First-principles data

We ran HSE06+SOC on electron transport in Sr$_2$GaSbO$_6$ (Fm-3m) and found that its Seebeck coefficient at 900 K and a carrier concentration of 1e+18 cm⁻³ is -452 μV K⁻¹, its Seebeck coefficient at 900 K and a carrier concentration of 1e+19 cm⁻³ is -258 μV K⁻¹ and its Seebeck coefficient at 900 K and a carrier concentration of 1e+20 cm⁻³ is -97 μV K⁻¹.

When electron transport in strontium hexafluorozirconate (Cmme) is calculated with HSE06+SOC (remark: The electrons are so heavy that they may hop rather than move in bands, which the calculation assumes), the Seebeck coefficient at 900 K and a carrier concentration of 1e+18 cm⁻³ is -835 μV K⁻¹, the Seebeck coefficient at 900 K and a carrier concentration of 1e+19 cm⁻³ is -636 μV K⁻¹, the Seebeck coefficient at 900 K and a carrier concentration of 1e+20 cm⁻³ is -438 μV K⁻¹ and the Seebeck coefficient at 900 K and a carrier concentration of 1e+21 cm⁻³ is -238 μV K⁻¹.

When electron transport in LuBiO$_3$ (C2/c) is calculated with r2SCAN+SOC, the Seebeck coefficient at 900 K and a carrier concentration of 1e+18 cm⁻³ is -633 μV K⁻¹, the Seebeck coefficient at 900 K and a carrier concentration of 1e+19 cm⁻³ is -436 μV K⁻¹, the Seebeck coefficient at 900 K and a carrier concentration of 1e+20 cm⁻³ is -248 μV K⁻¹ and the Seebeck coefficient at 900 K and a carrier concentration of 1e+21 cm⁻³ is -102 μV K⁻¹.

We ran HSE06+SOC on holes in ordered Sn$_{0.5}$Si$_{0.5}$F$_3$ (Fm-3m) and found that its Seebeck coefficient at 900 K and a carrier concentration of 1e+18 cm⁻³ is 827 μV K⁻¹, its Seebeck coefficient at 900 K and a carrier concentration of 1e+19 cm⁻³ is 628 μV K⁻¹, its Seebeck coefficient at 900 K and a carrier concentration of 1e+20 cm⁻³ is 430 μV K⁻¹ and its Seebeck coefficient at 900 K and a carrier concentration of 1e+21 cm⁻³ is 228 μV K⁻¹.

When holes in Cu$_3$VSeS$_3$ (R3m) is calculated with HSE06+SOC, the Seebeck coefficient at 900 K and a carrier concentration of 1e+18 cm⁻³ is 720 μV K⁻¹, the Seebeck coefficient at 900 K and a carrier concentration of 1e+19 cm⁻³ is 523 μV K⁻¹, the Seebeck coefficient at 900 K and a carrier concentration of 1e+20 cm⁻³ is 328 μV K⁻¹ and the Seebeck coefficient at 900 K and a carrier concentration of 1e+21 cm⁻³ is 151 μV K⁻¹.

We ran r2SCAN+SOC on electron transport in Ba$_2$SrTe$_3$ (P-3m1) and found that its Seebeck coefficient at 900 K and a carrier concentration of 1e+18 cm⁻³ is -630 μV K⁻¹, its Seebeck coefficient at 900 K and a carrier concentration of 1e+19 cm⁻³ is -432 μV K⁻¹, its Seebeck coefficient at 900 K and a carrier concentration of 1e+20 cm⁻³ is -239 μV K⁻¹ and its Seebeck coefficient at 900 K and a carrier concentration of 1e+21 cm⁻³ is -78 μV K⁻¹.

We ran r2SCAN+SOC on holes in lanthanum aluminate (I4/mcm) and found that its Seebeck coefficient at 900 K and a carrier concentration of 1e+18 cm⁻³ is 883 μV K⁻¹, its Seebeck coefficient at 900 K and a carrier concentration of 1e+19 cm⁻³ is 685 μV K⁻¹, its Seebeck coefficient at 900 K and a carrier concentration of 1e+20 cm⁻³ is 487 μV K⁻¹ and its Seebeck coefficient at 900 K and a carrier concentration of 1e+21 cm⁻³ is 292 μV K⁻¹.

We ran r2SCAN+SOC on electron transport in ammonium tetrafluorogallate (I4/mcm) and found that its Seebeck coefficient at 900 K and a carrier concentration of 1e+18 cm⁻³ is -553 μV K⁻¹, its Seebeck coefficient at 900 K and a carrier concentration of 1e+19 cm⁻³ is -356 μV K⁻¹ and its Seebeck coefficient at 900 K and a carrier concentration of 1e+20 cm⁻³ is -171 μV K⁻¹.

We ran r2SCAN+SOC on electrons in Ag2GeO3 (Cmc21) (remark: The undoped crystal's own electrons and holes change the coefficient by 10 μV/K or more up to 10¹⁸ per cm³ at 300 K, up to 10¹⁹ at 600 K and up to 10¹⁹ at 900 K, and the second set's often at heavier doping and lower temperature too. Those values hang on the gap, and on giving electrons and holes the same relaxation time. r2SCAN usually makes a gap too narrow. HSE06 gives these bands a gap of 1.18 eV) and found that its Seebeck coefficient at 900 K and a carrier concentration of 1e+18 cm⁻³ is -149 μV K⁻¹, its Seebeck coefficient at 900 K and a carrier concentration of 1e+19 cm⁻³ is -155 μV K⁻¹ and its Seebeck coefficient at 900 K and a carrier concentration of 1e+20 cm⁻³ is -131 μV K⁻¹.

We ran r2SCAN+SOC on electron transport in hexagonal perovskite Ba$_5$Nb$_4$O$_{15}$ and found that its Seebeck coefficient at 900 K and a carrier concentration of 1e+18 cm⁻³ is -781 μV K⁻¹, its Seebeck coefficient at 900 K and a carrier concentration of 1e+19 cm⁻³ is -583 μV K⁻¹, its Seebeck coefficient at 900 K and a carrier concentration of 1e+20 cm⁻³ is -386 μV K⁻¹ and its Seebeck coefficient at 900 K and a carrier concentration of 1e+21 cm⁻³ is -198 μV K⁻¹.

We ran HSE06+SOC on electron transport in hambergite (Be$_2$(BO$_3$)(OH)) and found that its Seebeck coefficient at 900 K and a carrier concentration of 1e+18 cm⁻³ is -561 μV K⁻¹, its Seebeck coefficient at 900 K and a carrier concentration of 1e+19 cm⁻³ is -364 μV K⁻¹ and its Seebeck coefficient at 900 K and a carrier concentration of 1e+20 cm⁻³ is -181 μV K⁻¹.

When electrons in RbZnBe3F9 (P-6c2) is calculated with r2SCAN+SOC, the Seebeck coefficient at 900 K and a carrier concentration of 1e+18 cm⁻³ is -576 μV K⁻¹, the Seebeck coefficient at 900 K and a carrier concentration of 1e+19 cm⁻³ is -379 μV K⁻¹ and the Seebeck coefficient at 900 K and a carrier concentration of 1e+20 cm⁻³ is -192 μV K⁻¹.

When holes in CuBS$_2$ (I-42d) is calculated with HSE06+SOC, the Seebeck coefficient at 900 K and a carrier concentration of 1e+18 cm⁻³ is 760 μV K⁻¹, the Seebeck coefficient at 900 K and a carrier concentration of 1e+19 cm⁻³ is 562 μV K⁻¹, the Seebeck coefficient at 900 K and a carrier concentration of 1e+20 cm⁻³ is 369 μV K⁻¹ and the Seebeck coefficient at 900 K and a carrier concentration of 1e+21 cm⁻³ is 196 μV K⁻¹.

We ran r2SCAN+SOC on electron transport in AgHg$_2$AlS$_4$ (I-42m) (remark: The undoped crystal's own electrons and holes change the coefficient by 10 μV/K or more up to 10¹⁸ per cm³ at 900 K, and the second set's often at heavier doping and lower temperature too. Those values hang on the gap, and on giving electrons and holes the same relaxation time. r2SCAN usually makes a gap too narrow. HSE06 gives these bands a gap of 1.55 eV) and found that its Seebeck coefficient at 900 K and a carrier concentration of 1e+18 cm⁻³ is -366 μV K⁻¹, its Seebeck coefficient at 900 K and a carrier concentration of 1e+19 cm⁻³ is -212 μV K⁻¹ and its Seebeck coefficient at 900 K and a carrier concentration of 1e+20 cm⁻³ is -79 μV K⁻¹.

We ran r2SCAN+SOC on holes in barium oxide (P6$_3$/mmc) and found that its Seebeck coefficient at 900 K and a carrier concentration of 1e+18 cm⁻³ is 813 μV K⁻¹, its Seebeck coefficient at 900 K and a carrier concentration of 1e+19 cm⁻³ is 615 μV K⁻¹, its Seebeck coefficient at 900 K and a carrier concentration of 1e+20 cm⁻³ is 417 μV K⁻¹ and its Seebeck coefficient at 900 K and a carrier concentration of 1e+21 cm⁻³ is 225 μV K⁻¹.

When holes in NASICON-type RbSn$_2$(PO$_4$)$_3$ is calculated with r2SCAN+SOC (remark: The holes are so heavy that they may hop rather than move in bands, which the calculation assumes), the Seebeck coefficient at 900 K and a carrier concentration of 1e+18 cm⁻³ is 870 μV K⁻¹, the Seebeck coefficient at 900 K and a carrier concentration of 1e+19 cm⁻³ is 671 μV K⁻¹, the Seebeck coefficient at 900 K and a carrier concentration of 1e+20 cm⁻³ is 473 μV K⁻¹ and the Seebeck coefficient at 900 K and a carrier concentration of 1e+21 cm⁻³ is 275 μV K⁻¹.